First-principles data

Q: What does BEEF-vdW give for a neutral aluminum-on-molybdenum antisite defect in Al₅MoNbTi (No. 123) (pure-element reservoirs, 32-atom supercell)?
A: The defect formation energy is -0.81 eV.

Task: estimate the r²SCAN shifted to the HSE06 gap result for InAgRbF₆ (No. 5).
Answer: long-wavelength index of refraction 1.47, clamped-ion dielectric permittivity ε(∞) 2.16, refractive index at a wavelength of 589 nm 1.49, Δn(λ → ∞) 0.113, Δn(589 nm) 0.134 and Abbe number Vd 23